rhombohedral HgZnSSe (R3m) by PET-OMAD-S (machine-learned potential) → lowest zone-centre optic mode frequency (negative when imaginary) 21.21 cm⁻¹
CuAu-ordered CuInS2 (P-4m2), +1.5% biaxial strain in the (110) plane by SevenNet-l3i5+D3(BJ) (machine-learned potential) → lowest zone-centre optic mode frequency (negative when imaginary) 59.69 cm⁻¹